Compound	Space group	Functional	Conventional cell volume (Z = 26) [Å³]
InTaN	Pmm2	r2SCAN	1225